Computed values

Crystal; Space group; System; Theory; Result
ScPtPdCu; Pmmm; -; PBEsol+SOC; DOS near EF (about ±0.2 eV) 0.193 states/eV per atom
In2WOF5; I4mm; at a pressure of 3 GPa; DFT (PBEsol); DOS near EF (about ±0.2 eV) 0.595 states/eV per atom
BaLaSc2O6; Fm-3m; -; DFT-LDA; DOS near EF (about ±0.2 eV) 0.754 states/eV per atom
BaTi2AlO6; Cm; -; DFT (PBEsol); "DOS near EF (about ±0.2 eV) 0.308 states/eV per atom; degree of spin polarisation around EF 75.98 %; largest atomic spin magnetic moment 0.517 μ_B"